ULi₄O₅ in I4/m, No. 87, missing U atom by r2SCAN with HSE06 band edges => (5-/4-) level relative to the valence band maximum 3.28 eV, (5-/4-) level's depth below the conduction band minimum 0.75 eV, (6-/5-) level relative to the valence band maximum 3.72 eV, (6-/5-) level's depth below the conduction band minimum 0.31 eV
TaAlO₄ in C2/m, No. 12, missing Al atom by r2SCAN with HSE06 band edges (remark: further charges may be stable) => (-/+) level relative to the valence band maximum 1.65 eV, (-/+) level's depth below the conduction band minimum 4.10 eV, (3-/2-) level relative to the valence band maximum 2.58 eV, (3-/2-) level's depth below the conduction band minimum 3.17 eV
beta-Ga₂O₃ in C2/m, No. 12, complex formed by a Ca-on-Ga substitution and a Li-on-Ga substitution by r2SCAN (remark: the host may rearrange around Ca_Ga–Li_Ga(+1)) => (0/+) level relative to the valence band maximum 0.11 eV
olivine-type Al₂MgS₄, native Al interstitial by r2SCAN with HSE06 band edges (remark: further charges may be stable) => (+/3+) level relative to the valence band maximum 2.30 eV, (+/3+) level's depth below the conduction band minimum 1.76 eV
Ga₂GeO₅ in Cmcm, No. 63, Fe-on-Ga substitution by r2SCAN with HSE06 band edges (remark: further charges may be stable) => (+/2+) level relative to the valence band maximum 1.19 eV, (+/2+) level's depth below the conduction band minimum 3.36 eV, (0/+) level relative to the valence band maximum 1.69 eV, (0/+) level's depth below the conduction band minimum 2.86 eV, (-/0) level relative to the valence band maximum 4.03 eV
MoW₇Se₁₆ in P6̄m2, No. 187, antisite Se on the Mo sublattice by r2SCAN+rVV10 with HSE06 band edges => (0/+) level relative to the valence band maximum 0.08 eV, (0/+) level's depth below the conduction band minimum 1.41 eV, (-/0) level relative to the valence band maximum 0.88 eV, (-/0) level's depth below the conduction band minimum 0.60 eV, (2-/-) level relative to the valence band maximum 1.35 eV, (2-/-) level's depth below the conduction band minimum 0.13 eV
Zn₄P₆S₁₈ in C2/m, No. 12, As-on-S substitution, site 4i at 0.4 0 0.12 by HSE06 => (0/+) level relative to the valence band maximum 0.57 eV, (0/+) level's depth below the conduction band minimum 2.20 eV, (-/0) level relative to the valence band maximum 1.83 eV, (-/0) level's depth below the conduction band minimum 0.94 eV
baddeleyite-type HfO₂, complex formed by a Sn-on-Hf substitution and F in an interstitial position by r2SCAN (remark: Sn_Hf–F_i(+1) can rearrange into a lower defect; Sn_Hf–F_i(+1) is lower with its parts further apart; Sn_Hf–F_i can rearrange into a lower defect) => (0/+) level relative to the valence band maximum -0.02 eV
wurtzite BeO in P63mc, B on Be's site next to F on O's site by r2SCAN (remark: B_Be–F_O can rearrange into a lower defect) => (+/2+) level relative to the valence band maximum 5.02 eV, (0/+) level relative to the valence band maximum 5.49 eV, (-/0) level relative to the valence band maximum 6.78 eV, (2-/-) level relative to the valence band maximum 7.00 eV
α-Mo₂HfO₈, Nb-on-Mo substitution by DD-RSH-CAM (remark: further charges may be stable) => (+/2+) level relative to the valence band maximum 2.62 eV, (+/2+) level's depth below the conduction band minimum 3.62 eV, (-/+) level relative to the valence band maximum 2.81 eV, (-/+) level's depth below the conduction band minimum 3.43 eV
β-LiAsSe₂, N-on-Se substitution, site 4a at 0.26 0.29 0.28 by r2SCAN with HSE06 band edges => (-/0) level relative to the valence band maximum 0.47 eV, (-/0) level's depth below the conduction band minimum 0.81 eV
CdMg₂O₃ in P3̄m1, No. 164, Fe-on-Mg substitution by HSE06 => (+/2+) level relative to the valence band maximum 0.17 eV, (+/2+) level's depth below the conduction band minimum 3.48 eV, (0/+) level relative to the valence band maximum 2.69 eV, (0/+) level's depth below the conduction band minimum 0.95 eV